Sr2GeO4 (Pna21), interstitial Sr, in the growth that favours it most / r2SCAN with HSE06 band edges (remark: further charges may be stable) / formation energy with Fermi level at valence band top (charge +2) -3.31 eV
Cu2BeSnSe4 (I-4), Er on Cu's site, site 2a at 0 0 0, in the growth that favours it most / r2SCAN with HSE06 band edges (remark: further charges may be stable) / formation energy with Fermi level at valence band top (charge +2) 1.24 eV / formation energy with Fermi level at valence band top (charge +1) 2.35 eV / formation energy with Fermi level at valence band top (charge 0) 2.95 eV
CsTmS2 (R-3m, No. 166), Cl incorporated on the S sublattice (Cl(S)), in the growth environment that most promotes this defect / r2SCAN+rVV10 with HSE06 band edges / formation energy with Fermi level at valence band top (charge +1) -1.90 eV / formation energy with Fermi level at valence band top (charge 0) 1.06 eV
SrCa4P8 (C2/m, No. 12), As incorporated on the P sublattice (As(P)), Wyckoff site 8j, x = 0.22, y = 0.35, z = 0.73, optimal growth conditions for forming the defect / r2SCAN with HSE06 band edges / formation energy with Fermi level at valence band top (charge +1) 0.40 eV / formation energy with Fermi level at valence band top (charge 0) 0.09 eV
BaYCuTe2Se (Cmcm, No. 63), missing Y atom (v(Y)), in the growth environment that most promotes this defect / r2SCAN+rVV10 with HSE06 band edges / formation energy with Fermi level at valence band top (charge +1) 2.30 eV / formation energy with Fermi level at valence band top (charge -3) 4.11 eV
ZnAlAsSe (R3m, No. 160), Ni incorporated on the Zn sublattice (Ni(Zn)), in the growth environment that most promotes this defect / r2SCAN with HSE06 band edges / formation energy with Fermi level at valence band top (charge +1) 1.37 eV / formation energy with Fermi level at valence band top (charge 0) 1.16 eV / formation energy with Fermi level at valence band top (charge -1) 2.60 eV / formation energy with Fermi level at valence band top (charge -2) 5.22 eV
Si2Se (Cmcm, No. 63), F incorporated on the Se sublattice (F(Se)), in the growth environment that most promotes this defect / r2SCAN+rVV10 with HSE06 band edges / formation energy with Fermi level at valence band top (charge 0) 1.66 eV / formation energy with Fermi level at valence band top (charge -1) 2.10 eV
Na2Sb4O7 (C2/c, No. 15), N incorporated on the O sublattice (N(O)), Wyckoff site 8f, x = 0.21, y = 0.32, z = 0.04, optimal growth conditions for forming this defect / r2SCAN with HSE06 band edges (remark: further charges may be stable) / formation energy with Fermi level at valence band top (charge +2) 1.49 eV / formation energy with Fermi level at valence band top (charge +1) 2.16 eV / formation energy with Fermi level at valence band top (charge 0) 2.88 eV / formation energy with Fermi level at valence band top (charge -1) 4.30 eV
Ba2Ca(BO3)2 (C2/m), Li on Ca's site, in the growth that favours it most / r2SCAN with HSE06 band edges (remark: further charges may be stable) / formation energy with Fermi level at valence band top (charge 0) 1.33 eV / formation energy with Fermi level at valence band top (charge -1) 2.67 eV
LiTaF6 (R-3, No. 148), Ta antisite on the Li site (Ta(Li)), in the growth environment that most promotes this defect / r2SCAN with HSE06 band edges / formation energy with Fermi level at valence band top (charge +5) -19.52 eV / formation energy with Fermi level at valence band top (charge +4) -19.94 eV / formation energy with Fermi level at valence band top (charge +3) -15.71 eV / formation energy with Fermi level at valence band top (charge +2) -10.28 eV / formation energy with Fermi level at valence band top (charge +1) -3.70 eV / formation energy with Fermi level at valence band top (charge 0) 3.35 eV
Ru2Ge3 (P-4c2), Ru vacancy, site 2a at 0 0 0.25, in the growth that favours it most / r2SCAN with HSE06 band edges (remark: further charges may be stable) / formation energy with Fermi level at valence band top (charge +2) 1.31 eV / formation energy with Fermi level at valence band top (charge 0) 2.27 eV / formation energy with Fermi level at valence band top (charge -2) 2.93 eV
RbYS2 (R-3m, No. 166), Ba incorporated on the Rb sublattice (Ba(Rb)), in the growth environment that most promotes this defect / r2SCAN+rVV10 with HSE06 band edges / formation energy with Fermi level at valence band top (charge +1) -2.55 eV / formation energy with Fermi level at valence band top (charge 0) 0.64 eV
Cs2PtC2 (P-3m1, No. 164), N incorporated on the C sublattice (N(C)), in the growth environment that most promotes this defect / r2SCAN with HSE06 band edges (remark: further charges may be stable) / formation energy with Fermi level at valence band top (charge +1) -1.11 eV
GeS (P21/m, No. 11), Ga incorporated on the Ge sublattice (Ga(Ge)), in the growth environment that most promotes this defect / r2SCAN+rVV10 with HSE06 band edges (remark: The perfect crystal gains by a distortion that a defect or a carrier set off in another calculation, so it is probably unstable at 0 K, and these numbers are for the undistorted form) / formation energy with Fermi level at valence band top (charge +1) 0.92 eV / formation energy with Fermi level at valence band top (charge 0) 0.88 eV / formation energy with Fermi level at valence band top (charge -1) 0.93 eV
Sr2Sn (Pnma, No. 62), N incorporated on the Sn sublattice (N(Sn)), in the growth environment that most promotes this defect / r2SCAN with HSE06 band edges / formation energy with Fermi level at valence band top (charge +1) 0.90 eV / formation energy with Fermi level at valence band top (charge 0) 1.23 eV / formation energy with Fermi level at valence band top (charge -1) 2.04 eV / formation energy with Fermi level at valence band top (charge -2) 2.79 eV
stannite Ag2ZnSnS4, Sn antisite on the Zn site (Sn(Zn)), in the growth environment that most promotes this defect / r2SCAN with HSE06 band edges / formation energy with Fermi level at valence band top (charge +2) -0.46 eV / formation energy with Fermi level at valence band top (charge 0) 0.94 eV
HgGa4As4Se (R3m), Si on Ga's site, site 3a at 0 0 0.4, in the growth that favours it most / r2SCAN+rVV10 with HSE06 band edges / formation energy with Fermi level at valence band top (charge +1) -0.24 eV / formation energy with Fermi level at valence band top (charge 0) 0.74 eV
ZnRh2Se4 (Fd-3m, No. 227), interstitial H (H(i)), in the growth environment that most promotes this defect / r2SCAN with HSE06 band edges (remark: further charges may be stable) / formation energy with Fermi level at valence band top (charge +1) 1.04 eV / formation energy with Fermi level at valence band top (charge 0) 2.00 eV / formation energy with Fermi level at valence band top (charge -1) 2.95 eV
ordered Ba1.5Sr0.5ZnWO6 (R3m, No. 160), F incorporated on the O sublattice (F(O)), Wyckoff position 9b at (0.17, 0.83, 0.58), most favourable chemical potential limit for the defect / r2SCAN with HSE06 band edges (remark: further charges may be stable) / formation energy with Fermi level at valence band top (charge +1) -2.49 eV / formation energy with Fermi level at valence band top (charge 0) 1.18 eV
ordered Hg0.5Cd0.5S (Pmn21, No. 31), missing Hg atom (v(Hg)), in the growth environment that most promotes this defect / r2SCAN+rVV10 with HSE06 band edges (remark: further charges may be stable) / formation energy with Fermi level at valence band top (charge +4) 0.59 eV / formation energy with Fermi level at valence band top (charge +2) 0.77 eV / formation energy with Fermi level at valence band top (charge +1) 1.47 eV / formation energy with Fermi level at valence band top (charge 0) 1.81 eV / formation energy with Fermi level at valence band top (charge -2) 3.19 eV
LiMg2InSe4 (Pmn21, No. 31), missing Se atom (v(Se)), Wyckoff position 4b at (0.25, 0.33, 0.12), most favourable chemical potential limit for the defect / r2SCAN+rVV10 with HSE06 band edges (remark: further charges may be stable) / formation energy with Fermi level at valence band top (charge +2) -0.91 eV / formation energy with Fermi level at valence band top (charge +1) 0.46 eV / formation energy with Fermi level at valence band top (charge 0) 1.74 eV
AgZn2AlSe4 (I-42m), Ag on Zn's site, in the growth that favours it most / r2SCAN with HSE06 band edges / formation energy with Fermi level at valence band top (charge -1) 1.24 eV
MgCN2 (P63/mmc), Sc on Mg's site, in the growth that favours it most / r2SCAN with HSE06 band edges (remark: further charges may be stable) / formation energy with Fermi level at valence band top (charge +1) -1.02 eV / formation energy with Fermi level at valence band top (charge 0) 2.79 eV / formation energy with Fermi level at valence band top (charge -1) 6.53 eV
ordered Cd0.5Zn0.5S (Pna21, No. 33), Pm incorporated on the Cd sublattice (Pm(Cd)), in the growth environment that most promotes this defect / r2SCAN with HSE06 band edges / formation energy with Fermi level at valence band top (charge +1) -0.73 eV / formation energy with Fermi level at valence band top (charge 0) 1.92 eV